Simulation summary

Cs₂PdICl₃ (space group #38)
functional: r²SCAN+rVV10
energy above hull: 28 meV/atom
cohesive energy: 3.18 eV/atom
density: 3.78 g/cm³
formation energy with spin-orbit coupling: -1.545 eV/atom